{"formula": "Cr3O5", "sg": "C2/c, monoclinic", "xc": "DFT-HSE06", "largest unsigned sphere-projected magnetic moment among chromium sites [μ_B]": 2.28, "largest unsigned sphere-projected magnetic moment among oxygen sites [μ_B]": 0.16}
{"formula": "RbHgF4", "sg": "C2/c", "xc": "DFT-HSE06", "largest unsigned sphere-projected magnetic moment among mercury sites [μ_B]": 0.35, "largest unsigned sphere-projected magnetic moment among fluorine sites [μ_B]": 0.17}